Computed values

[r²SCAN+U] PdNiBi2O6 (P21/c): Bi 6s orbital occupancy per atom = 1.8, band center ε_6s − E_VBM of occupied Bi states = -8.62 eV, Bi 6p orbital occupancy per atom = 1.3, band center ε_6p − E_VBM of occupied Bi states = -4.12 eV, Ni 3d orbital occupancy per atom = 8.2, band center ε_3d − E_VBM of occupied Ni states = -3.53 eV